Computed values

Crystal & Symmetry & Method & Result \\
\hline
Ta$_4$CN & C2/m, monoclinic & DFT-r2SCAN & u$_{rms}$(N) along a at 298 K 0.061 Å; r.m.s. amplitude of vibration of nitrogen parallel to the b axis at 298 K 0.060 Å; 298 K rms displacement ⟨u_c²⟩^(1/2) of nitrogen atoms 0.058 Å \\
La2Ta3O8S2 & Pnnm & DFT-r2SCAN & u$_{rms}$(O) along a at 298 K 0.080 Å; r.m.s. amplitude of vibration of oxygen parallel to the b axis at 298 K 0.086 Å; 298 K rms displacement ⟨u_c²⟩^(1/2) of oxygen atoms 0.077 Å; u$_{rms}$(S) along a at 298 K 0.081 Å; r.m.s. amplitude of vibration of sulfur parallel to the b axis at 298 K 0.079 Å; 298 K rms displacement ⟨u_c²⟩^(1/2) of sulfur atoms 0.081 Å \\
Ti2NbC & C2/m & DFT-r2SCAN & u$_{rms}$(Ti) along a at 298 K 0.064 Å; r.m.s. amplitude of vibration of titanium parallel to the b axis at 298 K 0.064 Å; 298 K rms displacement ⟨u_c²⟩^(1/2) of titanium atoms 0.071 Å; u$_{rms}$(Nb) along a at 298 K 0.124 Å; r.m.s. amplitude of vibration of niobium parallel to the b axis at 298 K 0.094 Å; 298 K rms displacement ⟨u_c²⟩^(1/2) of niobium atoms 0.075 Å \\
YbCoGe$_2$ & Cmcm, orthorhombic & DFT-r2SCAN & u$_{rms}$(Ge) along a at 298 K 0.110 Å; r.m.s. amplitude of vibration of germanium parallel to the b axis at 298 K 0.088 Å; 298 K rms displacement ⟨u_c²⟩^(1/2) of germanium atoms 0.087 Å \\
MgMnF$_4$ & P2$_1$/c, monoclinic & r2SCAN+U & u$_{rms}$(Mg) along a at 298 K 0.082 Å; r.m.s. amplitude of vibration of magnesium parallel to the b axis at 298 K 0.086 Å; 298 K rms displacement ⟨u_c²⟩^(1/2) of magnesium atoms 0.084 Å; u$_{rms}$(Mn) along a at 298 K 0.093 Å; r.m.s. amplitude of vibration of manganese parallel to the b axis at 298 K 0.092 Å; 298 K rms displacement ⟨u_c²⟩^(1/2) of manganese atoms 0.090 Å \\
KAsOF4 & P21/c & DFT-r2SCAN & u$_{rms}$(K) along a at 298 K 0.168 Å; r.m.s. amplitude of vibration of potassium parallel to the b axis at 298 K 0.159 Å; 298 K rms displacement ⟨u_c²⟩^(1/2) of potassium atoms 0.140 Å; u$_{rms}$(As) along a at 298 K 0.139 Å; r.m.s. amplitude of vibration of arsenic parallel to the b axis at 298 K 0.123 Å; 298 K rms displacement ⟨u_c²⟩^(1/2) of arsenic atoms 0.112 Å \\
monoclinic K$_3$NaCr$_2$O$_8$ & - & DFT-r2SCAN & u$_{rms}$(Cr) along a at 298 K 0.105 Å; r.m.s. amplitude of vibration of chromium parallel to the b axis at 298 K 0.105 Å; 298 K rms displacement ⟨u_c²⟩^(1/2) of chromium atoms 0.099 Å; u$_{rms}$(O) along a at 298 K 0.167 Å; r.m.s. amplitude of vibration of oxygen parallel to the b axis at 298 K 0.153 Å; 298 K rms displacement ⟨u_c²⟩^(1/2) of oxygen atoms 0.161 Å \\
Ca$_2$TiO$_4$ & Pnma, orthorhombic & DFT-r2SCAN & u$_{rms}$(O) along a at 298 K 0.092 Å; r.m.s. amplitude of vibration of oxygen parallel to the b axis at 298 K 0.089 Å; 298 K rms displacement ⟨u_c²⟩^(1/2) of oxygen atoms 0.083 Å \\
NaMgSb & P4/nmm, tetragonal & r2SCAN+rVV10 & 298 K rms displacement ⟨u_c²⟩^(1/2) of sodium atoms 0.144 Å; root-mean-square displacement of sodium perpendicular to the c axis at 298 K 0.191 Å; 298 K rms displacement ⟨u_c²⟩^(1/2) of magnesium atoms 0.130 Å; root-mean-square displacement of magnesium perpendicular to the c axis at 298 K 0.109 Å; 298 K rms displacement ⟨u_c²⟩^(1/2) of antimony atoms 0.111 Å; root-mean-square displacement of antimony perpendicular to the c axis at 298 K 0.108 Å \\
NaTlS$_2$ & R$\bar{3}$m, rhombohedral & DFT-r2SCAN & 298 K rms displacement ⟨u_c²⟩^(1/2) of sodium atoms 0.133 Å; root-mean-square displacement of sodium perpendicular to the c axis at 298 K 0.144 Å; 298 K rms displacement ⟨u_c²⟩^(1/2) of thallium atoms 0.129 Å; root-mean-square displacement of thallium perpendicular to the c axis at 298 K 0.100 Å; 298 K rms displacement ⟨u_c²⟩^(1/2) of sulfur atoms 0.109 Å; root-mean-square displacement of sulfur perpendicular to the c axis at 298 K 0.113 Å \\
MgUB$_2$O$_7$ & Pbcm, orthorhombic & DFT-r2SCAN & u$_{rms}$(Mg) along a at 298 K 0.070 Å; r.m.s. amplitude of vibration of magnesium parallel to the b axis at 298 K 0.073 Å; 298 K rms displacement ⟨u_c²⟩^(1/2) of magnesium atoms 0.097 Å; u$_{rms}$(U) along a at 298 K 0.063 Å; r.m.s. amplitude of vibration of uranium parallel to the b axis at 298 K 0.072 Å; 298 K rms displacement ⟨u_c²⟩^(1/2) of uranium atoms 0.079 Å \\
MgFe$_6$Ge$_6$ & P6/mmm, hexagonal & DFT-r2SCAN & 298 K rms displacement ⟨u_c²⟩^(1/2) of magnesium atoms 0.106 Å; root-mean-square displacement of magnesium perpendicular to the c axis at 298 K 0.114 Å; 298 K rms displacement ⟨u_c²⟩^(1/2) of iron atoms 0.066 Å; root-mean-square displacement of iron perpendicular to the c axis at 298 K 0.068 Å; 298 K rms displacement ⟨u_c²⟩^(1/2) of germanium atoms 0.066 Å; root-mean-square displacement of germanium perpendicular to the c axis at 298 K 0.081 Å \\
AgCrTeF$_2$ & P4/mmm, tetragonal & DFT-r2SCAN & 298 K rms displacement ⟨u_c²⟩^(1/2) of fluorine atoms 0.140 Å; root-mean-square displacement of fluorine perpendicular to the c axis at 298 K 0.114 Å \\
La2O2Se & P-3m1 & DFT-r2SCAN & 298 K rms displacement ⟨u_c²⟩^(1/2) of lanthanum atoms 0.069 Å; root-mean-square displacement of lanthanum perpendicular to the c axis at 298 K 0.071 Å; 298 K rms displacement ⟨u_c²⟩^(1/2) of oxygen atoms 0.083 Å; root-mean-square displacement of oxygen perpendicular to the c axis at 298 K 0.089 Å; 298 K rms displacement ⟨u_c²⟩^(1/2) of selenium atoms 0.076 Å; root-mean-square displacement of selenium perpendicular to the c axis at 298 K 0.084 Å \\
Ca$_2$PbO$_4$ & Pbam, orthorhombic & DFT-r2SCAN & u$_{rms}$(Ca) along a at 298 K 0.072 Å; r.m.s. amplitude of vibration of calcium parallel to the b axis at 298 K 0.089 Å; 298 K rms displacement ⟨u_c²⟩^(1/2) of calcium atoms 0.074 Å; u$_{rms}$(Pb) along a at 298 K 0.071 Å; r.m.s. amplitude of vibration of lead parallel to the b axis at 298 K 0.064 Å; 298 K rms displacement ⟨u_c²⟩^(1/2) of lead atoms 0.060 Å \\
SrCrP$_2$O$_7$ & P2$_1$/c, monoclinic & r2SCAN+U & u$_{rms}$(Sr) along a at 298 K 0.084 Å; r.m.s. amplitude of vibration of strontium parallel to the b axis at 298 K 0.093 Å; 298 K rms displacement ⟨u_c²⟩^(1/2) of strontium atoms 0.090 Å; u$_{rms}$(Cr) along a at 298 K 0.088 Å; r.m.s. amplitude of vibration of chromium parallel to the b axis at 298 K 0.075 Å; 298 K rms displacement ⟨u_c²⟩^(1/2) of chromium atoms 0.076 Å \\
AgCuCdSiSe$_4$ & I$\bar{4}$, tetragonal & DFT-r2SCAN & 298 K rms displacement ⟨u_c²⟩^(1/2) of silver atoms 0.187 Å; root-mean-square displacement of silver perpendicular to the c axis at 298 K 0.169 Å; 298 K rms displacement ⟨u_c²⟩^(1/2) of copper atoms 0.145 Å; root-mean-square displacement of copper perpendicular to the c axis at 298 K 0.153 Å; 298 K rms displacement ⟨u_c²⟩^(1/2) of cadmium atoms 0.154 Å; root-mean-square displacement of cadmium perpendicular to the c axis at 298 K 0.136 Å \\
SrCdAsH & P6$_3$mc, hexagonal & DFT-r2SCAN & 298 K rms displacement ⟨u_c²⟩^(1/2) of strontium atoms 0.100 Å; root-mean-square displacement of strontium perpendicular to the c axis at 298 K 0.100 Å; 298 K rms displacement ⟨u_c²⟩^(1/2) of cadmium atoms 0.105 Å; root-mean-square displacement of cadmium perpendicular to the c axis at 298 K 0.103 Å; 298 K rms displacement ⟨u_c²⟩^(1/2) of arsenic atoms 0.104 Å; root-mean-square displacement of arsenic perpendicular to the c axis at 298 K 0.087 Å \\
Ba2VSe4 & P21/m & r2SCAN+rVV10 & u$_{rms}$(Ba) along a at 298 K 0.127 Å; r.m.s. amplitude of vibration of barium parallel to the b axis at 298 K 0.130 Å; 298 K rms displacement ⟨u_c²⟩^(1/2) of barium atoms 0.108 Å; u$_{rms}$(V) along a at 298 K 0.108 Å; r.m.s. amplitude of vibration of vanadium parallel to the b axis at 298 K 0.112 Å; 298 K rms displacement ⟨u_c²⟩^(1/2) of vanadium atoms 0.104 Å \\
Gd$_3$NiAlS$_7$ & P6$_3$, hexagonal & DFT-r2SCAN & 298 K rms displacement ⟨u_c²⟩^(1/2) of gadolinium atoms 0.091 Å; root-mean-square displacement of gadolinium perpendicular to the c axis at 298 K 0.090 Å; 298 K rms displacement ⟨u_c²⟩^(1/2) of nickel atoms 0.093 Å; root-mean-square displacement of nickel perpendicular to the c axis at 298 K 0.091 Å; 298 K rms displacement ⟨u_c²⟩^(1/2) of aluminum atoms 0.077 Å; root-mean-square displacement of aluminum perpendicular to the c axis at 298 K 0.092 Å \\
CaCTeO$_5$ & Pbca, orthorhombic & DFT-r2SCAN & u$_{rms}$(Ca) along a at 298 K 0.098 Å; r.m.s. amplitude of vibration of calcium parallel to the b axis at 298 K 0.087 Å; 298 K rms displacement ⟨u_c²⟩^(1/2) of calcium atoms 0.086 Å; u$_{rms}$(C) along a at 298 K 0.095 Å; r.m.s. amplitude of vibration of carbon parallel to the b axis at 298 K 0.088 Å; 298 K rms displacement ⟨u_c²⟩^(1/2) of carbon atoms 0.080 Å \\
CrNbO4 & C2/m & r2SCAN+U & u$_{rms}$(O) along a at 298 K 0.079 Å; r.m.s. amplitude of vibration of oxygen parallel to the b axis at 298 K 0.081 Å; 298 K rms displacement ⟨u_c²⟩^(1/2) of oxygen atoms 0.076 Å \\
LiErGe & P$\bar{6}$2m, hexagonal & DFT-r2SCAN & 298 K rms displacement ⟨u_c²⟩^(1/2) of lithium atoms 0.105 Å; root-mean-square displacement of lithium perpendicular to the c axis at 298 K 0.111 Å; 298 K rms displacement ⟨u_c²⟩^(1/2) of erbium atoms 0.079 Å; root-mean-square displacement of erbium perpendicular to the c axis at 298 K 0.083 Å; 298 K rms displacement ⟨u_c²⟩^(1/2) of germanium atoms 0.073 Å; root-mean-square displacement of germanium perpendicular to the c axis at 298 K 0.084 Å \\
SrSiTeO$_6$ & P312, trigonal & DFT-r2SCAN & 298 K rms displacement ⟨u_c²⟩^(1/2) of oxygen atoms 0.084 Å; root-mean-square displacement of oxygen perpendicular to the c axis at 298 K 0.075 Å \\
CaSe$_2$O$_5$ & Pbcn, orthorhombic & DFT-r2SCAN & u$_{rms}$(O) along a at 298 K 0.148 Å; r.m.s. amplitude of vibration of oxygen parallel to the b axis at 298 K 0.124 Å; 298 K rms displacement ⟨u_c²⟩^(1/2) of oxygen atoms 0.165 Å \\
Mg$_2$Sn$_3$O$_8$ & P6$_3$mc, hexagonal & DFT-r2SCAN & 298 K rms displacement ⟨u_c²⟩^(1/2) of magnesium atoms 0.084 Å; root-mean-square displacement of magnesium perpendicular to the c axis at 298 K 0.075 Å; 298 K rms displacement ⟨u_c²⟩^(1/2) of tin atoms 0.079 Å; root-mean-square displacement of tin perpendicular to the c axis at 298 K 0.054 Å; 298 K rms displacement ⟨u_c²⟩^(1/2) of oxygen atoms 0.085 Å; root-mean-square displacement of oxygen perpendicular to the c axis at 298 K 0.072 Å \\
ordered CdTe$_{0.75}$S$_{0.25}$ & Pmn2$_1$, orthorhombic & r2SCAN+rVV10 & u$_{rms}$(Cd) along a at 298 K 0.152 Å; r.m.s. amplitude of vibration of cadmium parallel to the b axis at 298 K 0.154 Å; 298 K rms displacement ⟨u_c²⟩^(1/2) of cadmium atoms 0.155 Å; u$_{rms}$(Te) along a at 298 K 0.134 Å; r.m.s. amplitude of vibration of tellurium parallel to the b axis at 298 K 0.135 Å; 298 K rms displacement ⟨u_c²⟩^(1/2) of tellurium atoms 0.134 Å \\
SrAgScSe$_2$S & Cmcm, orthorhombic & DFT-r2SCAN & u$_{rms}$(Sc) along a at 298 K 0.092 Å; r.m.s. amplitude of vibration of scandium parallel to the b axis at 298 K 0.117 Å; 298 K rms displacement ⟨u_c²⟩^(1/2) of scandium atoms 0.125 Å; u$_{rms}$(Se) along a at 298 K 0.102 Å; r.m.s. amplitude of vibration of selenium parallel to the b axis at 298 K 0.099 Å; 298 K rms displacement ⟨u_c²⟩^(1/2) of selenium atoms 0.097 Å \\
Ca$_3$BCNCl$_2$ & Pnma, orthorhombic & DFT-r2SCAN & u$_{rms}$(C) along a at 298 K 0.098 Å; r.m.s. amplitude of vibration of carbon parallel to the b axis at 298 K 0.095 Å; 298 K rms displacement ⟨u_c²⟩^(1/2) of carbon atoms 0.088 Å; u$_{rms}$(N) along a at 298 K 0.117 Å; r.m.s. amplitude of vibration of nitrogen parallel to the b axis at 298 K 0.106 Å; 298 K rms displacement ⟨u_c²⟩^(1/2) of nitrogen atoms 0.089 Å \\
marcasite-type OsSb$_2$ & - & DFT-r2SCAN & u$_{rms}$(Os) along a at 298 K 0.054 Å; r.m.s. amplitude of vibration of osmium parallel to the b axis at 298 K 0.053 Å; 298 K rms displacement ⟨u_c²⟩^(1/2) of osmium atoms 0.055 Å; u$_{rms}$(Sb) along a at 298 K 0.059 Å; r.m.s. amplitude of vibration of antimony parallel to the b axis at 298 K 0.061 Å; 298 K rms displacement ⟨u_c²⟩^(1/2) of antimony atoms 0.063 Å \\
Ga$_5$P$_3$Se$_3$ & Pmm2, orthorhombic & DFT-r2SCAN & u$_{rms}$(Se) along a at 298 K 0.110 Å; r.m.s. amplitude of vibration of selenium parallel to the b axis at 298 K 0.093 Å; 298 K rms displacement ⟨u_c²⟩^(1/2) of selenium atoms 0.093 Å \\
Zr$_2$Pt$_2$AlSb & I$\bar{4}$2d, tetragonal & DFT-r2SCAN & 298 K rms displacement ⟨u_c²⟩^(1/2) of zirconium atoms 0.062 Å; root-mean-square displacement of zirconium perpendicular to the c axis at 298 K 0.063 Å; 298 K rms displacement ⟨u_c²⟩^(1/2) of platinum atoms 0.065 Å; root-mean-square displacement of platinum perpendicular to the c axis at 298 K 0.065 Å; 298 K rms displacement ⟨u_c²⟩^(1/2) of aluminum atoms 0.074 Å; root-mean-square displacement of aluminum perpendicular to the c axis at 298 K 0.075 Å \\